r²SCAN+U gives the Mn1 O4 Ti2(110) surface (space group I4_1/a, #88) (a half-occupied layer of Mn termination above O) an out-of-plane displacement of outer manganese atoms (positive away from the slab centre) of 0.03 Å.
r²SCAN predicts that the spinel zinc aluminum selenide(111) surface (a half-occupied layer of Al termination above Se) has an out-of-plane displacement of outer aluminum atoms (positive away from the slab centre) of -2.16 Å.
r²SCAN gives the (001) surface of Sm2Ta2O7Cl2 (space group C2/m) (ending in O over SmO2) an out-of-plane displacement of outer oxygen atoms (positive away from the slab centre) of 0.16 Å.
r²SCAN gives the dihafnium sulfide(10-10) surface (space group P-3m1, #164) (a half-occupied layer of S termination above Hf) an out-of-plane displacement of outer sulfur atoms (positive away from the slab centre) of 0.13 Å.
r²SCAN gives the Rh1 Si1 Zr1(001) surface (space group Pnma, #62) (Zr termination above Si) an out-of-plane displacement of outer zirconium atoms (positive away from the slab centre) of -0.22 Å.
r²SCAN gives the Ni4 Sn1 Zr1(100) surface (space group F-43m, #216) (a half-occupied layer of Zr termination above 2 Ni) an out-of-plane displacement of outer zirconium atoms (positive away from the slab centre) of -0.47 Å.
r²SCAN gives the Al2 Mg9 Sr1(101) surface (space group I4_1/amd, #141) (a half-occupied layer of Al termination above 2 Mg) an out-of-plane displacement of outer aluminum atoms (positive away from the slab centre) of -0.09 Å.